Crystal & Symmetry & System & Functional & Remark & Result \\
\hline
Fddd Sc2Se3(001) on P-4m2 InGaP2(112) [zincblende (110)] & - & - & r2SCAN+rVV10 with HSE06 band edges & - & hole barrier from Sc$_{2}$Se$_{3}$ into InGaP$_{2}$ -0.31 eV; electron barrier from InGaP$_{2}$ into Sc$_{2}$Se$_{3}$ -0.84 eV \\
HgBiAs & Cmcm & - & r2SCAN+rVV10 & - & optical reflectivity R at 450 nm 79 %; optical reflectivity R at 550 nm 81 %; optical reflectivity R at 633 nm 83 %; optical reflectivity R at 650 nm 83 % \\
Y$_{2}$Pd$_{5}$Sn$_{2}$ & P4/mmm & - & DFT (r2SCAN) & - & EFG tensor eigenvalue V$_{zz}$ for Sn 9.73 ×10²¹ V/m²; (V$_{xx}$ − V$_{yy}$)/V$_{zz}$ at the Sn site 0.00 \\
UOsB4 & Cmmm & - & DFT (r2SCAN) & - & elastic modulus c$_{44}$ 235 GPa; elastic modulus c$_{55}$ 160 GPa; elastic modulus c$_{66}$ 201 GPa \\
half-Heusler TiNiSn & F-43m & at 300 K & DFT (r2SCAN) & - & cubic anharmonic force as a percentage of the harmonic force at classical thermal displacements 14; percentage contribution of four-phonon processes to the scattering of heat-carrying phonons 3; percent of lattice heat conduction due to interband phonon tunneling 0.00 \\
tetragonal InTe & I4/mcm & electrons & r2SCAN with spin–orbit coupling & The undoped crystal's own electrons and holes change the coefficient by 10 μV/K or more up to 10¹⁹ per cm³ at 300 K, up to 10²⁰ at 600 K and up to 10²⁰ at 900 K, and the second set's often at heavier doping and lower temperature too. Those values hang on the overlap, and on giving electrons and holes the same relaxation time. r2SCAN can close a real gap. HSE06 gives these bands a gap of 0.15 eV & S (600 K, doping 1e+18 cm⁻³) -68 uV/K; S (600 K, doping 1e+19 cm⁻³) -87 uV/K; S (600 K, doping 1e+20 cm⁻³) -139 uV/K; S (600 K, doping 1e+21 cm⁻³) -72 uV/K \\
Cs$_{2}$U$_{2}$O$_{7}$ & C2/m & - & DFT (r2SCAN) & - & E(VB) − E(VB−1) 0.38 eV \\
VOCl$_{2}$ & C2/m & - & r2SCAN+rVV10 & - & magnetic moment per atom 0.25 μ_B/atom \\
(100)-oriented TiV$_{2}$In surface & Fm-3m & - & DFT (r2SCAN) & - & work function Φ 3.94 eV \\
BaSbSe$_{2}$F & P-1 & at 300 K & r2SCAN+rVV10 & - & ω at 50% κ$_{ph}$ accumulation 32 cm-1; ω at 90% κ$_{ph}$ accumulation 188 cm-1 \\
Ca$_{2}$Zn$_{2}$Al & C2/m & - & DFT (r2SCAN) & - & Zn–Al nearest-neighbor distance 2.59 Å; smallest zinc–zinc separation d$_{min}$ 2.59 Å; Ca–Zn nearest-neighbor distance 3.10 Å \\
inverse spinel Mg$_{2}$SnO$_{4}$ & Imma & electrons & HSE06 with spin–orbit coupling & - & S (900 K, doping 1e+18 cm⁻³) -494 uV/K; S (900 K, doping 1e+19 cm⁻³) -298 uV/K; S (900 K, doping 1e+20 cm⁻³) -125 uV/K \\